DFT results

Compound & Space group & Method & Result \\
\hline
Ti3NbN4 & I4/mmm & DFT-r2SCAN & unit cell volume 157.2 Å³; number of atoms in the cell 16; volume per atom 9.822 Å³ \\
CoIrAgAl3 & I4/mmm & vdW-DF3-opt1 & unit cell volume 330.7 Å³; number of formula units Z 4 \\
CoTi2S4 & Fd-3m & DFT-PBEsol & unit cell volume 930.2 Å³; number of formula units Z 8 \\
Zr3NiB3 & Cmcm & DFT-r2SCAN & unit cell volume (28 atoms) 360.1 Å³; volume per atom 12.86 Å³ \\
LiAgS & F-43m & DFT-PBEsol & unit cell volume 205.3 Å³; number of formula units Z 4 \\
Pt2ZrTeSe5 & Cm & DFT-r2SCAN & unit cell volume 463.3 Å³; number of atoms in the cell 18 \\
Hg2FeWO6 & P-1 & r²SCAN+U & unit cell volume 387.4 Å³; number of atoms in the cell 20; volume per atom 19.37 Å³ \\
HfV3O8 & Pm & DFT-PBE & unit cell volume 203.1 Å³; number of formula units Z 1 \\
WSb2O6 & Pmn21 & DFT-r2SCAN & unit cell volume 258.7 Å³; number of formula units Z 2 \\
Ge5C3 & Cm & DFT (LDA) & unit cell volume 220.8 Å³; number of formula units Z 2 \\
WMoRh2 & Pmm2 & TM & unit cell volume 58.23 Å³; number of formula units Z 1 \\
C2GeSi & R3m & DFT-PBEsol & unit cell volume (hexagonal axes) 278.5 Å³; number of atoms in the cell 24 \\